First-principles data

| Crystal | Symmetry | Functional | Result |
|---|---|---|---|
| InGaPAs | Pmm2, #25 | DFT (LDA) | cell volume 93.66 Å³; number of formula units Z 1 |
| AcPtSn | P6_3/mmc, #194 | r2SCAN+rVV10 | unit-cell volume (Z = 2) 164.4 Å³ |